Computed values

Formula, Space group, Functional, Result
RuSi51, R3, r²SCAN, conventional cell volume (hexagonal axes) 3139 Å³; number of atoms in the cell 156
HfTi4Bi4, I4/m, r²SCAN, conventional cell volume 438.3 Å³; number of atoms in the cell 18
AlIn2AuO6, P-1, HSE, conventional cell volume (10 atoms) 112.1 Å³
alumina (Al2O3), Fdd2, PET-OMat-S (machine-learned potential), conventional cell volume (40 atoms) 344.2 Å³
Zr6Cr3Ir2Pd, Cmmm, r²SCAN+rVV10, conventional cell volume 420.6 Å³; number of formula units Z 2; volume per atom 17.53 Å³
Cs2LiSbBr6, P4/mmm, GGA-PBEsol, conventional cell volume 343.7 Å³; number of formula units Z 1
Li4V2O7, C2/m, r²SCAN, conventional cell volume 348.9 Å³; number of formula units Z 2
Rb2AgInBr3Cl3, Fmm2, PET-MAD-S 1.6 (machine-learned potential), conventional cell volume 1225 Å³; number of formula units Z 4